Calculated properties

Within DFT (r2SCAN), ScGe in I41/amd is found to have a 400–700 nm absorption cross section per volume of a sphere in water in the small-particle limit of 14 μm²/μm³ and a 700–1350 nm absorption cross section per volume of a sphere in water in the small-particle limit of 6.1 μm²/μm³.
Within DFT (PBEsol), BaPdP in P63/mmc is found to have a bulk modulus of 76 GPa.